DFT results

Within r2SCAN+rVV10, Ca2ZnSb2 [No. 36] is found to have a shear modulus μ of 24.8 GPa, an elastic modulus of 61.6 GPa, a lateral contraction ratio ν of 0.24, a crystal density of 4.66 g/cm^3, a bulk modulus B of 35.3 GPa and a universal anisotropic index of 1.5.

Within r2SCAN+rVV10, Y3ZrSb4 [No. 65] is found to have a K_0 of 74 GPa.